First-principles data

Hf5N2 (space group C2/c) / r2SCAN / volume of the unit cell (28 atoms): 461.2 Å³ / volume per atom: 16.47 Å³
cubic Au5Li (space group F-43m, cubic) / PET-OMat-S (machine-learned potential) / volume of the unit cell: 464.7 Å³ / number of atoms in the cell: 24
HfTi3Si2Ge2 (space group Pm) / PET-OMAD-S (machine-learned potential) / volume of the unit cell: 125.1 Å³ / number of atoms in the cell: 8
monoclinic ZrAg2Tl2S4 (space group C2/m, monoclinic) / r2SCAN / volume of the unit cell: 417.1 Å³ / number of atoms in the cell: 18 / volume per atom: 23.17 Å³
hexagonal BeO (space group P6_3/m, hexagonal) / r2SCAN / volume of the unit cell (12 atoms): 97.07 Å³ / volume per atom: 8.089 Å³
triclinic SnCa2SiO4I2 (space group P-1, triclinic) / r2SCAN / volume of the unit cell: 443.4 Å³ / number of formula units Z: 2
orthorhombic In3P2Sb (space group Imm2, orthorhombic) / PBEsol / volume of the unit cell: 337.1 Å³ / number of formula units Z: 2
tetragonal Ga2PtV (space group P4/mmm, tetragonal) / PBEsol / volume of the unit cell: 56.59 Å³ / number of atoms in the cell: 4
tetragonal Sn2InBr4Cl (space group I4/mcm, tetragonal) / r2SCAN / volume of the unit cell (32 atoms): 988.2 Å³ / volume per atom: 30.88 Å³
tetragonal Ni3CoFe4 (space group P4mm, tetragonal) / MEAM (force field) / volume of the unit cell: 91.56 Å³ / number of atoms in the cell: 8
tetragonal AlLa2CaBr3 (space group P4/mmm, tetragonal) / r2SCAN+rVV10 / volume of the unit cell: 229.1 Å³ / number of formula units Z: 1
Sc2ZrN (space group Immm) / r2SCAN / volume of the unit cell: 146.9 Å³ / number of atoms in the cell: 8 / volume per atom: 18.36 Å³